Computed values

formula, symmetry, case, method, remark, result
WC-type ZrTe, -, +3% uniaxial strain along [1-100], DFT-PBEsol, "doubtful: the average over energy may be far from the value at the Fermi level itself, and can even change the other way", density of states within about 0.2 eV of the Fermi level 0.164 states/eV per atom
Li2BaTiSe4, I-42m, -, r2SCAN+rVV10, -, mean electron effective mass 2.70 electron masses